First-principles data

PW91 run on rhombohedral perovskite potassium niobate finished: unit cell volume (hexagonal axes, 15 atoms) = 199.6 Å³
r²SCAN run on Gd2CoSi2 [C2/m] finished: unit cell volume = 386.8 Å³, number of atoms in the cell = 20